Calculated properties

Rb7H5Se [Cmcm]; r2SCAN+rVV10; formation energy per atom: -0.48 eV per atom
ordered MgTe0.2Se0.8 [Immm]; MS2; formation energy per atom: -1.23 eV per atom
HfNi12In2Ga13 [I-4m2]; r2SCAN+rVV10; formation energy per atom: -0.34 eV per atom
BaLa4Cu4FeO13 [P4/m]; r2SCAN; formation energy per atom: -2.39 eV per atom
LuCo2Ga2 [I4/mmm]; PBEsol; formation energy per atom: -0.38 eV per atom
NaSO4 [P-1]; r2SCAN; formation energy per atom: -1.58 eV per atom
Ba2CuAu3As4 [P-4m2]; r2SCAN; formation energy per atom: -0.60 eV per atom
AgHfTeO6 [C2/c]; r2SCAN; formation energy per atom: -1.67 eV per atom
Hf2Ga [I4/mcm]; r2SCAN; formation energy per atom: -0.47 eV per atom
Ga2Al5Sb7 [R3m]; PET-OMat-S (machine-learned potential); formation energy per atom: -0.15 eV per atom
Cu2ZnSnSe4 [I-42m]; vdW-DF2; formation energy per atom: -0.42 eV per atom; vs measured: Cu2ZnSnSe4 (I-4): formation enthalpy = -391.91 kJ/mol (298 K, calorimetry from elements)
Ga3B2NAs4 [R3m]; PBEsol; formation energy per atom: 0.01 eV per atom
ZnInAsTe [R3m]; PBEsol+D3 (remark: doubtful: it includes the strain energy of another functional's geometry); formation energy per atom: -0.28 eV per atom
Ca6In2O [Fm-3m]; r2SCAN; formation energy per atom: -1.01 eV per atom
Mo3Ga4 [Immm]; rev-vdW-DF2 (remark: doubtful: it includes the strain energy of another functional's geometry); formation energy per atom: 0.10 eV per atom
Pd3Bi2Sb2 [C2/m]; r2SCAN; formation energy per atom: -0.25 eV per atom